Cs3Fe2S4 (Pnma) by r²SCAN+rVV10 → highest phonon frequency 365 cm-1, highest longitudinal phonon frequency at gamma 365 cm-1, mean phonon frequency 159 cm-1, Debye temperature of the mean phonon frequency 305 K, widest phonon gap 45 cm-1, zero point energy 29.6 meV/atom
Hg2SnSiAs4 (I-4) by r²SCAN+rVV10 (remark: may be too low, without LO-TO splitting) → highest phonon frequency 386 cm-1
trigonal AlS3Si (P-31m, #162) by r²SCAN+rVV10 → highest phonon frequency 625 cm-1, mean phonon frequency 293 cm-1, Debye temperature of the mean phonon frequency 562 K, widest phonon gap 56 cm-1, zero point energy 54.5 meV/atom, isochoric specific heat at 298 K 0.687 J/(g K)
chalcopyrite silver gallium selenide by r2SCAN → highest phonon frequency 263 cm-1, highest longitudinal phonon frequency at gamma 263 cm-1, mean phonon frequency 138 cm-1, Debye temperature of the mean phonon frequency 264 K, widest phonon gap 30 cm-1, zero point energy 25.6 meV/atom [measured: Debye temperature 156 K (chalcopyrite)]
triclinic Ag6BiF12 (P-1, #2) by r2SCAN (remark: may be too low, without LO-TO splitting) → highest phonon frequency 448 cm-1
Cs2P2Se6 (Immm) by r²SCAN+rVV10 → highest phonon frequency 522 cm-1, highest longitudinal phonon frequency at gamma 522 cm-1, mean phonon frequency 160 cm-1, Debye temperature of the mean phonon frequency 306 K, widest phonon gap 118 cm-1, zero point energy 29.7 meV/atom
LaGaSe2 (Pm) by r²SCAN+rVV10 → highest phonon frequency 242 cm-1, highest longitudinal phonon frequency at gamma 239 cm-1, mean phonon frequency 130 cm-1, Debye temperature of the mean phonon frequency 250 K, widest phonon gap 22 cm-1, zero point energy 24.2 meV/atom
4H-SnS2 (P63mc) by r²SCAN+rVV10 → highest phonon frequency 362 cm-1, mean phonon frequency 213 cm-1, Debye temperature of the mean phonon frequency 408 K, widest phonon gap 10 cm-1, zero point energy 39.5 meV/atom, isochoric specific heat at 298 K 0.370 J/(g K)
Fr3V2Br9 (P63/mmc) by r²SCAN+U+rVV10 → highest phonon frequency 290 cm-1, highest longitudinal phonon frequency at gamma 290 cm-1, mean phonon frequency 106 cm-1, Debye temperature of the mean phonon frequency 203 K, widest phonon gap 61 cm-1, zero point energy 19.7 meV/atom
BaAu2SnSe4 (I222) by r²SCAN+rVV10 → highest phonon frequency 241 cm-1, highest longitudinal phonon frequency at gamma 241 cm-1, mean phonon frequency 115 cm-1, Debye temperature of the mean phonon frequency 221 K, widest phonon gap 26 cm-1, zero point energy 21.4 meV/atom
tetragonal CuF4Sr (I4/mcm, #140) by r2SCAN → highest phonon frequency 552 cm-1, highest longitudinal phonon frequency at gamma 552 cm-1, mean phonon frequency 246 cm-1, Debye temperature of the mean phonon frequency 472 K, widest phonon gap 62 cm-1, zero point energy 45.8 meV/atom
tetragonal Ba(OH)Br·2H2O (P4/nmm, #129) by r²SCAN+rVV10 → highest phonon frequency 3839 cm-1, mean phonon frequency 944 cm-1, Debye temperature of the mean phonon frequency 1811 K, widest phonon gap 1049 cm-1, zero point energy 175.6 meV/atom, isochoric specific heat at 298 K 0.506 J/(g K)
SbSe (P-3m1) by r²SCAN+rVV10 (remark: may be too low, without LO-TO splitting) → highest phonon frequency 203 cm-1
rhombohedral octalithium plumbate (R-3, #148) by r2SCAN → highest phonon frequency 731 cm-1, highest longitudinal phonon frequency at gamma 731 cm-1, mean phonon frequency 388 cm-1, Debye temperature of the mean phonon frequency 744 K, widest phonon gap 17 cm-1, zero point energy 72.2 meV/atom
cubic helium (Fm-3m, #225) by r²SCAN+rVV10 → highest phonon frequency 15 cm-1, mean phonon frequency 10 cm-1, Debye temperature of the mean phonon frequency 19 K, widest phonon gap 0 cm-1, zero point energy 1.8 meV/atom, isochoric specific heat at 298 K 6.23 J/(g K)
cubic AgYb (Pm-3m, #221) by r2SCAN → highest phonon frequency 113 cm-1, mean phonon frequency 76 cm-1, Debye temperature of the mean phonon frequency 146 K, widest phonon gap 0 cm-1, zero point energy 14.1 meV/atom, isochoric specific heat at 298 K 0.175 J/(g K)
TbVO4 (I41/amd) by r2SCAN → highest phonon frequency 971 cm-1, highest longitudinal phonon frequency at gamma 968 cm-1, mean phonon frequency 385 cm-1, Debye temperature of the mean phonon frequency 738 K, widest phonon gap 266 cm-1, zero point energy 71.6 meV/atom
Sc4Ru7Ge6 (Im-3m) by r2SCAN → highest phonon frequency 295 cm-1, mean phonon frequency 175 cm-1, Debye temperature of the mean phonon frequency 335 K, widest phonon gap 0 cm-1, zero point energy 32.5 meV/atom, isochoric specific heat at 298 K 0.301 J/(g K)
rhombohedral Mg2O6TaV (R3, #146) by r²SCAN+U → highest phonon frequency 807 cm-1, highest longitudinal phonon frequency at gamma 803 cm-1, mean phonon frequency 377 cm-1, Debye temperature of the mean phonon frequency 724 K, widest phonon gap 105 cm-1, zero point energy 70.2 meV/atom
monoclinic ordered Cd0.5Zn0.5Te0.5Se0.5 (Cc, #9) by r²SCAN+rVV10 → highest phonon frequency 229 cm-1, highest longitudinal phonon frequency at gamma 229 cm-1, mean phonon frequency 126 cm-1, Debye temperature of the mean phonon frequency 242 K, widest phonon gap 0 cm-1, zero point energy 23.5 meV/atom
BaSrVS4 (P21/m) by r²SCAN+rVV10 (remark: may be too low, without LO-TO splitting) → highest phonon frequency 488 cm-1
RbMn2Cl5 (Cmcm) by r²SCAN+U+rVV10 → highest phonon frequency 288 cm-1, highest longitudinal phonon frequency at gamma 288 cm-1, mean phonon frequency 145 cm-1, Debye temperature of the mean phonon frequency 278 K, widest phonon gap 0 cm-1, zero point energy 26.9 meV/atom
MgCdTe2 (P-4m2) by r²SCAN+rVV10 → highest phonon frequency 284 cm-1, highest longitudinal phonon frequency at gamma 284 cm-1, mean phonon frequency 131 cm-1, Debye temperature of the mean phonon frequency 251 K, widest phonon gap 73 cm-1, zero point energy 24.3 meV/atom
antiperovskite Ti3InC (Pm-3m) by r2SCAN → highest phonon frequency 640 cm-1, mean phonon frequency 280 cm-1, Debye temperature of the mean phonon frequency 537 K, widest phonon gap 207 cm-1, zero point energy 52.1 meV/atom, isochoric specific heat at 298 K 0.387 J/(g K)